Simulation summary

Q: What does DFT-LDA give for PtCu (Pm-3m)?
A: The cell volume is 25.82 Å³ and the number of formula units Z is 1.

Q: What does MACE-MPA-0 (machine-learned potential) give for Al3BSb4 (P-43m)?
A: The cell volume is 216.3 Å³, the number of formula units Z is 1 and the volume per atom is 27.04 Å³.

Task: estimate the DFT (PBEsol) result for Al3Ge (Pm-3m).
Answer: cell volume (4 atoms) 66.81 Å³

Q: What does PET-OMat-S (machine-learned potential) give for Ba2SrScO6 (Fm-3m)?
A: The cell volume (40 atoms) is 702.5 Å³.

Task: estimate the PET-OMAD-S (machine-learned potential) result for KLi6BiO6 (R-3m).
Answer: cell volume (hexagonal axes, Z = 3) 446.5 Å³

Task: estimate the TM result for L12 Ni3Sn.
Answer: cell volume (4 atoms) 49.77 Å³

Task: estimate the BEEF-vdW result for CaMgNb2B8 (Immm).
Answer: cell volume (24 atoms) 240.6 Å³

Q: What does PBE+D3(BJ) give for VO2 (P-3m1)?
A: The cell volume is 32.64 Å³ and the number of atoms in the cell is 3.

Q: What does PET-OMAD-S (machine-learned potential) give for Li4Au2SnPb (R3m)?
A: The cell volume (hexagonal axes, Z = 3) is 415.8 Å³.

Task: estimate the r2SCAN meta-GGA result for Nb4CAs3 (P3m1).
Answer: cell volume (Z = 2) 257.2 Å³

Q: What does optPBE-vdW give for Ti3NbRu4 (Pmmm)?
A: The cell volume (8 atoms) is 120.3 Å³.

Task: estimate the r2SCAN meta-GGA result for Ti2TaMoC3 (P1).
Answer: cell volume (Z = 1) 82.37 Å³